Simulation summary

hybrid DFT (HSE06) predicts that substitutional Pt on the Ti site at the TiGe2(010)/Ge(001) interface (sheet concentration of 1.24×10¹⁴ atoms/cm²) (remark: another sort of site lies lower; the contact is strongly strained; an idealized interface; the same calculation in r2SCAN failed its lab check) has a segregation energy E_seg from the TiGe2 interior of -1.75 eV.

DFT (r2SCAN) predicts that Si→Al substitution at the ScSi(010)/Si(001) junction interface (sheet concentration of 0.42×10¹⁴ atoms/cm²) (remark: a nearly equal site gives another shift; the reference site may not be converged; an idealized interface; this method failed its lab check) has an interfacial segregation energy (Si bulk reference) of -0.68 eV and a segregation energy E_seg from the ScSi interior of -0.95 eV.

hybrid DFT (HSE06) gives Si→Ga substitution at the WSi2(110)/Si(111) junction interface (sheet concentration of 1.95×10¹⁴ atoms/cm²) (remark: a nearly equal site gives another shift; the contact is strongly strained; an idealized interface; the same calculation in r2SCAN failed its lab check) an interfacial segregation energy (Si bulk reference) of -0.91 eV, a segregation energy E_seg from the WSi2 interior of -0.66 eV and a partition energy in WSi2 relative to Si of -0.26 eV.

hybrid DFT (HSE06) predicts that interfacial N-site Bi in the In0.25Ga0.75N/GaN(0001) heterostructure (sheet concentration of 2.85×10¹⁴ atoms/cm²) has a segregation energy E_seg from the GaN interior of -0.66 eV, a segregation energy E_seg from the In0.25Ga0.75N interior of -0.07 eV and an impurity transfer energy from bulk GaN to bulk In0.25Ga0.75N of -0.59 eV.